Simulation summary

## NaLaTa₂O₇ [I4̄m2, #119]
hybrid DFT (HSE06) results
cell volume: 323.4 Å³
number of atoms in the cell: 22
volume per atom: 14.70 Å³

## Ir5RhCo4 [Amm2]
PET-OMat-S (machine-learned potential) results
volume of the unit cell (Z = 2): 259.8 Å³

## Mn2ClI5 [Amm2]
rev-vdW-DF2 results
unit cell volume (16 atoms): 515.1 Å³
volume per atom: 32.20 Å³

## ScAsO₃ [R3m, #160]
DFT-PBEsol results
volume of the conventional unit cell (hexagonal axes): 215.2 Å³
number of atoms in the cell: 15
volume per atom: 14.34 Å³

## SrCo₂B₂ [Fddd, #70]
DFT (r2SCAN) results
volume of the unit cell (40 atoms): 512.5 Å³

## AgIrTe2 [R-3m]
DFT (r2SCAN) results
volume of the unit cell (hexagonal axes): 332.1 Å³
number of atoms in the cell: 12

## Sr2HfSnO6 [I4/m]
DFT (r2SCAN) results
unit cell volume (20 atoms): 269.2 Å³
volume per atom: 13.46 Å³

## Ag₂Ge₂RuS₅ [P1, #1]
r2SCAN+rVV10 results
unit cell volume (80 atoms): 1589 Å³